## MgSnO3 (R3c), holes
HSE06 with spin–orbit coupling results
highest power factor normalised by the relaxation time at room temperature: 28 ×10¹⁰ W/(m K² s)
highest power factor normalised by the relaxation time at 600 K: 41 ×10¹⁰ W/(m K² s)
highest power factor normalised by the relaxation time at 900 K: 43 ×10¹⁰ W/(m K² s)

## Sr2InNbO6 (P21/c), electrons
HSE06 with spin–orbit coupling results
highest power factor normalised by the relaxation time at room temperature: 9.1 ×10¹⁰ W/(m K² s)
highest power factor normalised by the relaxation time at 600 K: 19 ×10¹⁰ W/(m K² s)
highest power factor normalised by the relaxation time at 900 K: 21 ×10¹⁰ W/(m K² s)

## β-Zn2P2O7, electron transport
r²SCAN with spin–orbit coupling results
highest power factor normalised by the relaxation time at room temperature: 2.7 ×10¹⁰ W/(m K² s)
highest power factor normalised by the relaxation time at 600 K: 7.6 ×10¹⁰ W/(m K² s)
highest power factor normalised by the relaxation time at 900 K: 14 ×10¹⁰ W/(m K² s)

## tetragonal Hf2Ni2GaSb (I-42d), electron transport
HSE06 with spin–orbit coupling results
highest power factor normalised by the relaxation time at room temperature: 13 ×10¹⁰ W/(m K² s)
highest power factor normalised by the relaxation time at 600 K: 33 ×10¹⁰ W/(m K² s)
highest power factor normalised by the relaxation time at 900 K: 57 ×10¹⁰ W/(m K² s)

## triclinic BiCuMo2O8 (P1), holes in the valence band
r²SCAN with spin–orbit coupling results
remark: The undoped crystal's own electrons and holes change the coefficient by 10 μV/K or more up to 10¹⁸ per cm³ at 600 K and up to 10²⁰ at 900 K, and the second set's often at heavier doping and lower temperature too. Those values, of which some even have their sign reversed, hang on the gap, and on giving electrons and holes the same relaxation time. r2SCAN usually makes a gap too narrow. HSE06 gives these bands a gap of 1.65 eV; The holes are so heavy that they may hop rather than move in bands, which the calculation assumes
highest power factor normalised by the relaxation time at room temperature: 9.6 ×10¹⁰ W/(m K² s)
highest power factor normalised by the relaxation time at 600 K: 11 ×10¹⁰ W/(m K² s)
highest power factor normalised by the relaxation time at 900 K: 10 ×10¹⁰ W/(m K² s)

## theta-TaN (P-6m2), electron transport
HSE06 with spin–orbit coupling results
maximum PF/τ at room temperature with a Seebeck coefficient of at least 100 μV/K in magnitude: 8.7 ×10¹⁰ W/(m K² s)

## orthorhombic Sr2BN2F (Pnma), electron transport
HSE06 with spin–orbit coupling results
maximum PF/τ at room temperature with a Seebeck coefficient of at least 100 μV/K in magnitude: 2.8 ×10¹⁰ W/(m K² s)
maximum PF/τ at 600 K with a Seebeck coefficient of at least 100 μV/K in magnitude: 7.9 ×10¹⁰ W/(m K² s)
maximum PF/τ at 900 K with a Seebeck coefficient of at least 100 μV/K in magnitude: 20 ×10¹⁰ W/(m K² s)

## cubic CdPo (F-43m), holes in the valence band
r²SCAN with spin–orbit coupling results
remark: The undoped crystal's own electrons and holes change the coefficient by 10 μV/K or more up to 10¹⁹ per cm³ at 300 K, up to 10¹⁹ at 600 K and up to 10²⁰ at 900 K, and the second set's often at heavier doping and lower temperature too. Those values, of which some even have their sign reversed, hang on the gap, and on giving electrons and holes the same relaxation time. r2SCAN can close a real gap. HSE06 gives these bands no gap
highest power factor normalised by the relaxation time at room temperature: 3.9 ×10¹⁰ W/(m K² s)
highest power factor normalised by the relaxation time at 600 K: 11 ×10¹⁰ W/(m K² s)
highest power factor normalised by the relaxation time at 900 K: 21 ×10¹⁰ W/(m K² s)

## orthorhombic MgCd2S3 (Cmc21), electron transport
HSE06 with spin–orbit coupling results
highest power factor normalised by the relaxation time at room temperature: 1.9 ×10¹⁰ W/(m K² s)
highest power factor normalised by the relaxation time at 600 K: 5.3 ×10¹⁰ W/(m K² s)
highest power factor normalised by the relaxation time at 900 K: 9.4 ×10¹⁰ W/(m K² s)

## orthorhombic Cu3PSe2S2 (Pmn21), holes in the valence band
r²SCAN with spin–orbit coupling results
remark: The undoped crystal's own electrons and holes change the coefficient by 10 μV/K or more up to 10¹⁹ per cm³ at 900 K, and the second set's often at heavier doping and lower temperature too. Those values hang on the gap, and on giving electrons and holes the same relaxation time. r2SCAN usually makes a gap too narrow. HSE06 gives these bands a gap of 1.56 eV
highest power factor normalised by the relaxation time at room temperature: 8.6 ×10¹⁰ W/(m K² s)
highest power factor normalised by the relaxation time at 600 K: 28 ×10¹⁰ W/(m K² s)
highest power factor normalised by the relaxation time at 900 K: 45 ×10¹⁰ W/(m K² s)

## monoclinic Ag2TiO3 (C2/c), electron transport
r²SCAN with spin–orbit coupling results
highest power factor normalised by the relaxation time at room temperature: 6.7 ×10¹⁰ W/(m K² s)
highest power factor normalised by the relaxation time at 600 K: 15 ×10¹⁰ W/(m K² s)
highest power factor normalised by the relaxation time at 900 K: 21 ×10¹⁰ W/(m K² s)

## triclinic CdSnGeAsP (P1), holes in the valence band
HSE06 with spin–orbit coupling results
highest power factor normalised by the relaxation time at room temperature: 6.1 ×10¹⁰ W/(m K² s)
highest power factor normalised by the relaxation time at 600 K: 22 ×10¹⁰ W/(m K² s)
highest power factor normalised by the relaxation time at 900 K: 42 ×10¹⁰ W/(m K² s)